First-principles data

HoScO3 (Pnma), electrons; r2SCAN + spin-orbit coupling; highest power factor over relaxation time (300 K): 22 ×10¹⁰ W/(m K² s); highest power factor over relaxation time (600 K): 39 ×10¹⁰ W/(m K² s); highest power factor over relaxation time (900 K): 43 ×10¹⁰ W/(m K² s)
orthorhombic PbO (Pnma); r2SCAN+rVV10 shifted to the HSE06 gap; refractive index at long wavelengths: 2.54; electronic permittivity: 6.46; refractive index at 589 nm: 2.74; birefringence at long wavelengths: 0.141; birefringence at 589 nm: 0.204; onset of direct absorption at 1 per μm: 2.82 eV; vs experiment: PbO (litharge, P4/nmm): refractive index = 2.61 (average index, visible); PbO (phase not stated): size of the birefringence = 0.13